When a (110)-oriented surface of tetragonal barium gold indium oxide Ba2AuInO4 [P4/mmm] is calculated with band alignment in G0W0 (on r2SCAN's bands), the surface ionisation energy by G0W0 at the most stable face is 6.02 eV and the surface electron affinity by G0W0 at the most stable face is 2.79 eV.
When the (110) surface of Zn4TeS3 [P-43m] is calculated with band alignment in G0W0 (on r2SCAN's bands), the surface ionisation energy by G0W0 at the most stable face is 6.81 eV and the surface electron affinity by G0W0 is 4.16 eV.
When a (3-2-12)-oriented surface of rhombohedral Al1 B6 Ba6 Bi1 O18 [R-3] is calculated with band alignment in G0W0 (on r2SCAN's bands), the surface ionisation energy by G0W0 at the most stable face is 6.08 eV and the surface electron affinity by G0W0 at the most stable face is 0.15 eV.
When a (100)-oriented surface of B1 rubidium bromide is calculated with band alignment in G0W0 (on r2SCAN's bands), the surface ionisation energy by G0W0 at the most stable face is 8.25 eV and the surface electron affinity by G0W0 is 0.85 eV.